Computed values

[HSE06 + spin-orbit coupling] rhombohedral Ba3O8Ta2 (space group R-3m), positive charge carriers (holes): thermopower at 300 K for a doping level of 1e+18 cm⁻³ = 781 μV/K, thermopower at 300 K for a doping level of 1e+19 cm⁻³ = 582 μV/K, thermopower at 300 K for a doping level of 1e+20 cm⁻³ = 384 μV/K, thermopower at 300 K for a doping level of 1e+21 cm⁻³ = 189 μV/K
[r2SCAN meta-GGA] orthorhombic LaS3Sc (space group Pnma): La 5d PDOS per atom integrated over occupied states = 1.7, La 4f PDOS per atom integrated over occupied states = 0.2, occupied La 4f band center relative to the valence band maximum = -1.52 eV, Sc 3d PDOS per atom integrated over occupied states = 1.6, S 3p PDOS per atom integrated over occupied states = 4.8, occupied S 3p band center relative to the valence band maximum = -2.04 eV
[r²SCAN+rVV10 and r²SCAN] rhombohedral Bi6Se10Sn (space group R-3m): averaged LO-phonon energy E_LO = 18 meV
[HSE06+BSE] orthorhombic carbon dioxide (space group Pbcn), P = 1 GPa: E_b^exc of the direct-exciton ground state = 4.282 eV, refractive index at 589 nm including excitonic effects = 1.538 [lab value: CO2 (solid, Pa-3) at ambient pressure: refractive index = 1.41 (at 589 nm)]
[r2SCAN meta-GGA] hexagonal K6O4Sr (space group P6_3mc): nearest-neighbour bond length d(Sr–O) = 2.35 angstrom, nearest-neighbour bond length d(K–O) = 2.60 angstrom
[r2SCAN meta-GGA] full-Heusler InNi2Zr: mean on-site interatomic force constant (IFC) for Ni = 65 N/m, mean on-site interatomic force constant (IFC) for Zr = 161 N/m, mean on-site interatomic force constant (IFC) for In = 148 N/m
[PET-OMat-S (machine-learned potential)] tetragonal GeIn2Te (space group I-42d): formation energy per atom = -0.16 eV per atom
[MACE-MPA-0 (machine-learned potential)] K2AcLuSe4 (space group P2/m): Hill-averaged shear modulus G_H = 19.73 GPa, isotropic Young's modulus in the Voigt–Reuss–Hill (VRH) scheme = 49.25 GPa, Poisson's ratio ν_H in the Hill approximation = 0.248, longitudinal acoustic velocity (polycrystalline average) = 3.373 km/s, polycrystalline transverse sound velocity = 1.951 km/s, Debye temperature (elastic) = 203.3 K
[DD-RSH-CAM] Sn3O4 (space group P21/c), F on O's site, site 4e at 0.23 0.68 0.5: transition level (1+/1−) above E_v = 2.28 eV, transition level (1+/1−) below E_c = 0.63 eV
[r²SCAN+rVV10] triclinic AgBr3S (space group P-1): calculated electronic band gap = 0.00 eV
[r²SCAN+rVV10] ScAlO3(100)/GaAs(110) stack: interface separation energy = 0.52 J m⁻², minimum distance across the interface d_min = 2.00 angstrom, interface dipole = -0.86 eV
[r2SCAN meta-GGA] monoclinic Ge3Ni2O8 (space group C2/m): rigidity modulus = 80 GPa, modulus of elasticity in tension = 207 GPa
[r²SCAN+rVV10 with HSE06 band edges] MgF2(100)/NaBr(100) stack: valence band lineup (MgF2 measured from NaBr) = -4.78 eV, conduction band lineup (MgF2 measured from NaBr) = -0.481 eV
[r²SCAN+rVV10 with HSE06 band edges] Fd-3m LaMg2(100) on I-42m Cu2ZnSiTe4(001) (remark: this method failed a lab check: a barrier's change between two metals on one substrate): Schottky barrier Φ_n = 0.52 eV, Schottky barrier Φ_p = 0.35 eV
[r²SCAN+rVV10] orthorhombic dibismuth tritelluride (space group Fmm2) (remark: elastically unstable): elastic stiffness C11 = 59.3 GPa, elastic stiffness C12 = 20.3 GPa, elastic stiffness C13 = 21.0 GPa, elastic stiffness C22 = 35.6 GPa, elastic stiffness C23 = 11.2 GPa, elastic stiffness C33 = 53.7 GPa
[r²SCAN+rVV10] monoclinic NpRb2Se4Tl (space group P2/m): calculated electronic band gap = 0.00 eV